Within r2SCAN, Ge4Si in I4/mmm is found to have a unit-cell volume (10 atoms) of 187.9 Å³.
Y2SSe2 in P-6m2 was studied in MACE-MPA-0 (machine-learned potential), where its conventional cell volume (Z = 1) equals 151.9 Å³.
Cd₅S₂Te₄Zn in No. 156 was studied in HSE06, where its unit cell volume (12 atoms) equals 369.4 Å³.
Within r2SCAN+U, AlMnO₃ in No. 2 is found to have a unit-cell volume of 94.20 Å³ and a number of atoms in the cell of 10.
WRu8 in I4/mmm was studied in MACE-MPA-0 (machine-learned potential), where its volume of the unit cell (Z = 2) equals 257.1 Å³.
FePd in No. 221 was studied in LDA (remark: not the ground state), where its unit cell volume equals 26.07 Å³ and its number of atoms in the cell equals 2.
YPtSi in Pnma was studied in r2SCAN, where its unit cell volume equals 223.4 Å³, its number of formula units Z equals 4 and its volume per atom equals 18.62 Å³.
4H-silver was studied in EAM (force field), where its volume of the unit cell equals 68.41 Å³ and its number of atoms in the cell equals 4.
Within PBEsol, Pb₆S₅ in No. 12 is found to have a unit cell volume of 587.4 Å³, a number of formula units Z of 2 and a volume per atom of 26.70 Å³.
Within r2SCAN, As₂BaFeMn in No. 119 is found to have a unit cell volume of 223.0 Å³, a number of formula units Z of 2 and a volume per atom of 22.30 Å³.
ZnGeN2 in R-3m was studied in PET-OMat-S (machine-learned potential), where its unit cell volume (hexagonal axes, Z = 3) equals 118.2 Å³.
Cs₂RbS₄U in No. 10 was studied in r2SCAN+rVV10, where its unit cell volume (Z = 1) equals 263.7 Å³.